formula; symmetry; theory; result
orthorhombic NaFeO2; Pna21; B3LYP; computed Eg (direct) 4.56 eV
triclinic Li2VF5·H2O; P-1; DFT-HSE06; computed Eg (direct) 3.71 eV
LiBaPO4; P31c; DFT-HSE06; "computed Eg (direct) 6.37 eV; computed SOC-corrected band gap 6.35 eV"
tetragonal Sr3TiO5; I4/mcm; r2SCANh; "computed Eg (direct) 4.36 eV; computed SOC-corrected band gap 4.36 eV; D_calc 4.78 g/cm^3; E_compound − E_competing phases 68 meV atom⁻¹"
rhombohedral Ba4NiRe2O12; R-3m; DFT-HSE06; "computed Eg (direct) 3.39 eV; computed SOC-corrected band gap 3.35 eV"
monoclinic Ca2GaGeN; P21/m; DFT-HSE06; computed Eg (direct) 1.28 eV
Rb4SeS; P4/mmm; DFT-HSE06; "computed Eg (direct) 2.83 eV; computed SOC-corrected band gap 2.79 eV"
monoclinic Ca2NiTa2O8; C2/c; DFT-HSE06; "computed Eg (direct) 5.15 eV; computed SOC-corrected band gap 4.78 eV"
rhombohedral Cs2B12Br12; R-3; DFT-HSE06; "computed Eg (direct) 3.97 eV; computed SOC-corrected band gap 3.87 eV"
VHBr4; C2/c; DFT-HSE06; computed Eg (direct) 2.43 eV
monoclinic BaMoTeO5F2; P21/c; DFT-HSE06; "computed Eg (direct) 3.90 eV; computed SOC-corrected band gap 3.89 eV; computed direct gap Eg,dir with spin-orbit coupling included 3.89 eV"
Mg3VO4; R-3m; r2SCAN+U; computed Eg (direct) 2.69 eV